Computed values

formula & space group & system & theory & density of states within about 0.2 eV of the Fermi level [states/eV per atom] \\
\hline
Sr2CuO3 & Immm & +2.4% biaxial strain in the (001) plane & EV93 & 0.117 \\